First-principles data

With r2SCAN+D3(BJ), we obtain for Hf3ZrS2Se4Te2 (Cm) a Zr–neighbour distance averaged over the 6 closest atoms of 2.687 Å and a Hf–neighbour distance averaged over the 6 closest atoms of 2.698 Å.